Compound	Symmetry	Theory	Unit cell volume (Z = 2) [Å³]
Ho₃W₂B₁₀	C2/m, #12	PBE	308.1